DFT results

Crystal, Symmetry, Functional, Result
C16H16CuN4O8, No. 2, r²SCAN+rVV10 shifted to the HSE06 gap, calculated energy difference ΔE (absorption onset minus band gap) 0.01 eV; direct optical absorption onset E_onset at 10 μm⁻¹ 5.34 eV; direct-transition absorption coefficient α(589 nm) 0.00 per μm; ideal solar cell efficiency for a 0.5 μm thick absorber with direct absorption only 7.9 %
K2RhTe3O12, No. 166, r²SCAN shifted to the HSE06 gap, calculated energy difference ΔE (absorption onset minus band gap) 0.17 eV; direct optical absorption onset E_onset at 10 μm⁻¹ 1.88 eV; ideal solar cell efficiency for a 0.5 μm thick absorber with direct absorption only 20.2 %
Ge5Si11, No. 8, r²SCAN shifted to the HSE06 gap, calculated energy difference ΔE (absorption onset minus band gap) 1.36 eV; direct optical absorption onset E_onset at 10 μm⁻¹ 2.89 eV; direct-transition absorption coefficient α(589 nm) 0.34 per μm; ideal solar cell efficiency for a 0.5 μm thick absorber with direct absorption only 7.7 %
K2SrCeSe4, No. 10, r²SCAN+rVV10 shifted to the HSE06 gap, calculated energy difference ΔE (absorption onset minus band gap) 0.40 eV; direct optical absorption onset E_onset at 10 μm⁻¹ 2.52 eV; direct-transition absorption coefficient α(589 nm) 1.2 per μm; ideal solar cell efficiency for a 0.5 μm thick absorber with direct absorption only 16.4 %
Ag4CoF7, No. 2, r²SCAN+U shifted to the HSE06 gap, calculated energy difference ΔE (absorption onset minus band gap) 0.04 eV; direct optical absorption onset E_onset at 10 μm⁻¹ 1.73 eV; direct-transition absorption coefficient α(589 nm) 12 per μm; ideal solar cell efficiency for a 0.5 μm thick absorber with direct absorption only 28.2 %
Tl3Mn2PaS6, No. 12, r²SCAN shifted to the HSE06 gap, calculated energy difference ΔE (absorption onset minus band gap) 0.10 eV; direct optical absorption onset E_onset at 10 μm⁻¹ 2.18 eV; direct-transition absorption coefficient α(589 nm) 5.3 per μm; ideal solar cell efficiency for a 0.5 μm thick absorber with direct absorption only 22.2 %
TaVSe3, C2/m, r²SCAN+rVV10 shifted to the HSE06 gap, calculated energy difference ΔE (absorption onset minus band gap) 0.07 eV; direct optical absorption onset E_onset at 10 μm⁻¹ 1.22 eV; direct-transition absorption coefficient α(589 nm) 37 per μm; ideal solar cell efficiency for a 0.5 μm thick absorber with direct absorption only 18.6 %
K5AuAs2, P63/mmc, r²SCAN+rVV10 shifted to the HSE06 gap, calculated energy difference ΔE (absorption onset minus band gap) 0.52 eV; direct optical absorption onset E_onset at 10 μm⁻¹ 2.18 eV; direct-transition absorption coefficient α(589 nm) 7.1 per μm; ideal solar cell efficiency for a 0.5 μm thick absorber with direct absorption only 20.7 %